Simulation summary

1. hexagonal vanadium(IV) selenide [P63/mmc]: optB88-vdW volume of the conventional unit cell 245.4 Å³, number of atoms in the cell 12
2. hexagonal Co4YSi [P-6m2]: r²SCAN volume of the conventional unit cell 82.80 Å³, number of formula units Z 1
3. rhombohedral Zn6HgTe7 [R3m]: PBEsol volume of the conventional unit cell (hexagonal axes) 1212 Å³, number of formula units Z 3
4. CuF3 [R-3c]: vdW-DF2 volume of the conventional unit cell (hexagonal axes) 298.3 Å³, number of atoms in the cell 24, volume per atom 12.43 Å³
5. orthorhombic BiAg2YSe4 [Imma]: r²SCAN+rVV10 volume of the conventional unit cell 774.7 Å³, number of formula units Z 4
6. rhombohedral CoRhZr2 [R-3m]: HSE06 volume of the conventional unit cell (hexagonal axes, 12 atoms) 207.9 Å³, volume per atom 17.33 Å³
7. tetragonal GaY4Mg3 [P4/mmm]: r²SCAN volume of the conventional unit cell (Z = 1) 210.1 Å³, volume per atom 26.26 Å³
8. trigonal ScCuSe2 [P3m1]: r²SCAN volume of the conventional unit cell (4 atoms) 83.89 Å³